{"formula": "Sc6CSe2", "sg": "P21/c", "xc": "DFT (r2SCAN)", "mean Bader basin volume (Sc) [Å³]": 16.7, "mean Bader basin volume (C) [Å³]": 18.6, "mean Bader basin volume (Se) [Å³]": 29.1}
{"formula": "Nb₂V₃Ru₃", "sg": "Cmmm, #65", "xc": "MS-PBEl", "remark": "doubtful: it includes the strain energy of another functional's geometry", "formation energy [eV/atom]": -0.30}
{"formula": "Cs₂MoOBr₅", "sg": "I4mm, #107", "xc": "hybrid DFT (HSE06)", "lowest optical phonon at the zone centre (negative if imaginary) [cm⁻¹]": 11.58}
{"formula": "Ba₃SrAg₄S₆", "sg": "Cm, #8", "xc": "hybrid DFT (HSE06)", "remark": "without LO-TO splitting", "highest zone-center phonon frequency [cm-1]": 266}
{"formula": "LaCr(PO4)2", "sg": "P-3", "xc": "r²SCAN+U", "gap slope with pressure [meV/GPa]": 51.0, "calculated gap slope with log volume [eV]": -3.42, "log moment slope with log volume": 0.03, "hydrostatic bulk modulus [GPa]": 66.9}
{"formula": "PdGeO₄", "sg": "P2/m, #10", "case": "temperature: 300", "xc": "Boltzmann equation in r²SCAN", "mean lattice thermal conductivity at 300 K by the Boltzmann equation in r2SCAN [W/(m K)]": 34.15, "lattice thermal conductivity in its worst direction at 300 K by the Boltzmann equation in r2SCAN [W/(m K)]": 25.72, "ratio of the best direction's lattice thermal conductivity to the worst's at 300 K by the Boltzmann equation in r2SCAN": 1.82, "mean width of the phonons, as a share of their frequency, at 300 K by the Boltzmann equation in r2SCAN [%]": 0.90, "share of the lattice thermal conductivity that is tunnelling between modes at 300 K by the Boltzmann equation in r2SCAN [%]": 0.61}
{"formula": "(210) V₂W surface", "sg": "Fd3̄m, #227", "xc": "DFT (r2SCAN)", "work function [eV]": 3.91}
{"formula": "Mn2FeAlC", "sg": "P4/mmm", "xc": "DFT (r2SCAN)", "bulk modulus [GPa]": 137}
{"formula": "C₁₀H₁₂BrNO₂", "sg": "P2₁, #4", "xc": "hybrid DFT (HSE06)", "calculated band gap [eV]": 4.68}
{"formula": "Cs₂RbAsF₆", "sg": "Fm3̄m, #225", "xc": "N12-SX", "calculated smallest direct gap [eV]": 5.999}
{"formula": "RbCa₂TaO₅", "sg": "Immm, #71", "xc": "DFT (PBEsol)", "formation energy [eV/atom]": -2.85}
{"formula": "ZnSc₂SnN₄", "sg": "I4̄, #82", "xc": "DFT-LDA", "volume [Å³/atom]": 13.4}
{"formula": "Hg₂ReF₆", "sg": "P3̄1m, #162", "xc": "r²SCAN+rVV10", "states at Fermi level with spin-orbit coupling [per eV per atom]": 0.35}
{"formula": "Na₂MnNpCl₈", "sg": "P2/m, #10", "xc": "r²SCAN+U", "volume [Å³/atom]": 26.7}
{"formula": "Ba₃CdIrO₆", "sg": "R3̄c, #167", "xc": "hybrid DFT (HSE06)", "sizes of the largest moments within atomic spheres (Ir) [μB]": 0.51}
{"formula": "NbCuZn2", "sg": "P4/mmm", "xc": "hybrid DFT (HSE06)", "lowest optical phonon at the zone centre (negative if imaginary) [cm⁻¹]": 130.6}